formula; symmetry; system; expt.; method; remark; result
cadmium tin diphosphide chalcopyrite; -; electron transport; -; HSE06 with spin–orbit coupling; -; "Seebeck coefficient (1e+18 cm⁻³ doping, 600 K) -286 uV/K; Seebeck coefficient (1e+19 cm⁻³ doping, 600 K) -120 uV/K"
Pt5AgP; P4/mmm; -; -; DFT-r2SCAN; -; "free-carrier plasma frequency 5.41 eV; √⟨v_F²⟩ 4.93 ×10⁵ m/s; λ × ρ_0 9.26 ×10⁻¹⁶ Ω m²; minimum plasma energy ħω_p 5.19 eV; largest principal plasma frequency 5.51 eV; ρ × λ (best axis) 9.18 ×10⁻¹⁶ Ω m²"
Ba2CdAs2; Cmc2_1; -; -; r²SCAN with spin–orbit coupling; The undoped crystal's own electrons and holes change the coefficient by 10 μV/K or more up to 10¹⁸ per cm³ at 900 K, and the second set's often at heavier doping and lower temperature too. Those values hang on the gap, and on giving electrons and holes the same relaxation time. r2SCAN usually makes a gap too narrow. HSE06 gives these bands a gap of 1.03 eV; "a-axis electrical conductivity per relaxation time σ/τ of the undoped material at 600 K 0.0014 ×10¹⁸ per Ω m s; a-axis electrical conductivity per relaxation time σ/τ of the undoped material at 900 K 0.035 ×10¹⁸ per Ω m s; ratio of b-axis electrical conductivity to relaxation time at 600 K without doping 0.0014 ×10¹⁸ per Ω m s; ratio of b-axis electrical conductivity to relaxation time at 900 K without doping 0.030 ×10¹⁸ per Ω m s; ratio of c-axis electrical conductivity to relaxation time at 600 K without doping 0.0011 ×10¹⁸ per Ω m s; ratio of c-axis electrical conductivity to relaxation time at 900 K without doping 0.028 ×10¹⁸ per Ω m s"
LiBeAs; P6_3mc; (11-20) surface plane, 3.8 Å thick film; -; DFT-HSE06; -; calculated minimum direct band gap 1.742 eV
Tl2Cd31Be7S40; P1; -; -; r²SCANh; -; calculated energy gap 1.11 eV
Ni(111)/wurtzite-structured BeO(10−10) interface; -; -; -; r²SCAN+rVV10; -; metal–substrate distance 2.14 Å
W2C3; P6_3/mmc; -; -; HSE06+D3(BJ); -; wavenumber of the lowest-lying optical phonon at the Brillouin zone centre (negative if imaginary) -267.5 1/cm
Sr2MnZnO2Se2; P3m1; -; -; N12-SX; -; "maximum local spin moment 4.307 Bohr magnetons; median optical transition energy 7.371 eV"
K2CaI2Cl2; I4/mmm; -; -; DFT-HSE06; -; "calculated minimum direct band gap 5.10 eV; calculated band-gap energy (incl. SOC) 4.77 eV; calculated min. direct gap (incl. SOC) 4.77 eV"
Ca4Ag2Ge; R-3m; -; -; DFT-r2SCAN; -; "absorptive part of the interband relative permittivity at 0.5 eV 34; absorptive part of the interband relative permittivity at 0.75 eV 30; absorptive part of the interband relative permittivity at 1 eV 26; absorptive part of the interband relative permittivity at 1.25 eV 32; absorptive part of the interband relative permittivity at 1.5 eV 22; absorptive part of the interband relative permittivity at 2 eV 16"
YbCd3O4; Cmmm; -; -; DFT-r2SCAN; -; "average Bader charge of Yb 1.80 e; average Bader charge of Cd 1.16 e; average Bader charge of O -1.32 e"
SrRh2Ge2; I4/mmm; (103) surface plane, outermost layer Rh, subsurface Ge; -; DFT-r2SCAN; -; average surface stress (f_xx + f_yy)/2 (positive in tension) -0.3 N/m
Sr2PtPd3; R-3m; +1.6% biaxial strain in the (10-10) plane, other dimensions held; -; PET-MAD-S 1.6 (machine-learned potential); -; wavenumber of the lowest-lying optical phonon at the Brillouin zone centre (negative if imaginary) 78.25 1/cm
Bi2Te2Se; P2_1/m; -; Bi2Te2Se (R-3m): band gap 0.3 eV (n-type); r²SCAN0; -; calculated energy gap 1.53 eV
Mg2NiNb2O8; C2/c; -; -; r²SCAN+U and HSE06; -; "position of the strongest infrared absorption band 671 1/cm; intensity of the strongest IR band 1701 km/mol; total IR intensity 13064 km/mol; highest longitudinal-optic (LO) polar mode frequency 868 1/cm"
AgSbSe2F6; C2/c; -; -; DFT-HSE06; -; "high-frequency relative permittivity 2.78; refractive index (RI) 1.67; birefringence Δn 0.047; reflectivity below the band gap 0.063; high-frequency polarizability α_∞ 16.2 Å³ per formula unit"
InAlSeS2; Cmc21; at 300 K; -; r²SCAN+rVV10; -; "50% quantile of the κ_L-weighted phonon frequency distribution 38 1/cm; 90% quantile of the κ_L-weighted phonon frequency distribution 114 1/cm"
amorphous Fe0.75B0.15Hf0.1; -; -; -; DFT-r2SCAN; "a learned potential made the glass; this method failed its lab check"; lattice thermal conductivity κ_L at room temperature 0.70 W/m-K
Ca2As; I4/mmm; -; -; r²SCAN+rVV10; -; "bulk modulus divided by modulus of rigidity 1.19; longitudinal elastic wave velocity (v_l) 5.29 km/s; S-wave velocity V_S 3.33 km/s; average sound velocity 3.67 km/s; T_D 364 K; minimum lattice contribution to the thermal conductivity 0.74 W/m-K"
amorphous Co60Fe30B10; -; -; -; DFT-r2SCAN; "a learned potential made the glass; this method failed its lab check"; lattice thermal conductivity κ_L at room temperature 0.95 W/m-K
amorphous Te0.8Ge0.13Ga0.07; -; -; -; r²SCAN+rVV10; "a learned potential made the glass; this method failed its lab check; its conductivities tend to be low"; "κ_AF at 100 K 0.118 W/m-K; κ_AF at 150 K 0.122 W/m-K; κ_AF at 200 K 0.123 W/m-K; κ_AF at 250 K 0.124 W/m-K; κ_AF at 400 K 0.125 W/m-K; κ_AF at 500 K 0.125 W/m-K"
La2PtO4; I4/mmm; -; -; DFT-r2SCAN; -; "per-atom electron population of the occupied O(2p) states 4.8; mean energy of the filled oxygen 2p states measured from the Fermi level -3.04 eV"
SrNi2Si2N; I4/mmm; -; -; r²SCAN-L; -; average DOS within approximately ±0.2 eV of the Fermi level 0.344 states/eV per atom
In2SeS; R3m; -; -; r²SCAN with spin–orbit coupling; The undoped crystal's own electrons and holes change the coefficient by 10 μV/K or more up to 10¹⁸ per cm³ at 300 K, up to 10¹⁹ at 600 K and up to 10²⁰ at 900 K, and the second set's often at heavier doping and lower temperature too. Those values, of which some even have their sign reversed, hang on the gap, and on giving electrons and holes the same relaxation time. r2SCAN usually makes a gap too narrow. HSE06 gives these bands a gap of 0.49 eV; "300 K thermoelectric power (TEP) without doping -21 uV/K; 600 K thermoelectric power (TEP) without doping -41 uV/K; 900 K thermoelectric power (TEP) without doping -58 uV/K"
La5IrGa2; Pbam; -; -; DFT-r2SCAN; -; maximum ρλ over the transport axes 34.2 ×10⁻¹⁶ Ω m²
Mg5Al; P1; -; -; DFT-r2SCAN; -; "unscreened free-electron (Drude) plasma energy 6.95 eV; lowest bare plasma energy over all polarisations 6.61 eV; lowest volume plasmon energy E_p 11.69 eV; localised surface plasmon Q factor (−ε_1/ε_2) for 633 nm light 2.7; solar absorptivity of the opaque material 11 %; T_lum (film thickness 10 nm) 20 %"
Zn2Sc6O; Fm-3m; -; -; PBEsol+U; -; wavenumber of the lowest-lying optical phonon at the Brillouin zone centre (negative if imaginary) -66.15 1/cm
Nb6C5(11-1) on cubic LaAlO3(110); -; -; -; r²SCAN+rVV10; -; "shortest interfacial contact distance 2.11 Å; interface dipole barrier 0.484 eV"
NbCoSi; Pnma; -; -; r²SCAN with spin–orbit coupling; The undoped crystal's own electrons and holes change the coefficient by 10 μV/K or more up to 10²¹ per cm³ at 300 K, up to 10²¹ at 600 K and up to 10²¹ at 900 K, and the second set's often at heavier doping and lower temperature too. Those values, of which some even have their sign reversed, hang on the overlap, and on giving electrons and holes the same relaxation time; "intrinsic electron or hole concentration at room temperature 7.5e+20 cm^-3; intrinsic electron or hole concentration at 600 K 9.7e+20 cm^-3; intrinsic electron or hole concentration at 900 K 1.4e+21 cm^-3"
GdNiGe2; Cmcm; -; -; DFT-PBEsol; -; resistivity ρ at 300 K 28.0 μΩ-cm
MoIr6Ga; P4/mmm; -; -; DFT-PBEsol; -; cell volume per atom 14.1 Å³/atom
ZnTiN2 (zinc titanium nitride); P3m1; -; -; DFT-r2SCAN; -; net magnetization 0.00 μB/atom